DFT results

With r2SCAN meta-GGA, we obtain for Ba9 Se2 Te1 (space group No. 12) a bulk elastic modulus of 13 GPa. Calculations on Ag1 In2 Mg6 (space group No. 189) with r2SCAN meta-GGA yield a bulk elastic modulus of 49 GPa. With r²SCAN+rVV10, we obtain for C<sub>13</sub>H<sub>7</sub>Cl<sub>3</sub>O<sub>2</sub> (space group No. 2) a bulk elastic modulus of 10 GPa. With r2SCAN meta-GGA, we obtain for B1 Cu1 Hf1 (space group No. 63) a bulk elastic modulus of 187 GPa. Calculations on Fe2 Nb1 Ni5 (space group No. 139) with r2SCAN meta-GGA yield a bulk elastic modulus of 201 GPa. Calculations on Rh4 Sb1 Zn3 (space group No. 139) with DFT (PBEsol) yield a bulk elastic modulus of 199 GPa. With r2SCAN meta-GGA, we obtain for NaAgC2 (space group P4/mmm) a bulk elastic modulus of 42 GPa. With r2SCAN meta-GGA, we obtain for Pd2 Rh1 Sb4 (space group No. 12) a bulk elastic modulus of 105 GPa. Calculations on In1 O8 Sb1 V2 (space group No. 3) with PET-MAD-S 1.6 (machine-learned potential) yield a bulk elastic modulus of 12 GPa. With PET-OMAD-S (machine-learned potential), we obtain for As1 Au1 Ca1 (space group No. 186) a bulk elastic modulus of 57 GPa. Calculations on Al2 S5 Sn2 (space group No. 33) with r2SCAN meta-GGA yield a bulk elastic modulus of 26 GPa. With SevenNet-0 (machine-learned potential), we obtain for Ca2 N1 Sb1 Zn1 (space group No. 11) a bulk elastic modulus of 43 GPa. With r²SCAN+U+rVV10, we obtain for Br9 Mo2 Rb3 (space group No. 194) a bulk elastic modulus of 16 GPa. Calculations on C2 Nb1 Zr1 (space group No. 123) with r2SCAN meta-GGA yield a bulk elastic modulus of 270 GPa. With r2SCAN meta-GGA, we obtain for Cu2ZrS3 (space group C2/m) a bulk elastic modulus of 57 GPa. With r²SCAN+rVV10, we obtain for CaS2O3·6H2O (space group P-1) a bulk elastic modulus of 34 GPa.